Calculated properties

1. Cd<sub>3</sub>SbCl<sub>3</sub> (Pm): DD-PBE0 calculated smallest direct gap 1.907 eV